Compound	Symmetry	Case	Method	Result
O8W3Zn2	P63mc	temperature: 300	r2SCAN+U	c-axis lattice thermal conductivity at 300 K from the Boltzmann transport equation with r2SCAN+U 6.88 W/mK
N4ScTi4	C2/m	-	DFT (PBEsol)	shear elastic modulus 147 GPa; E 362 GPa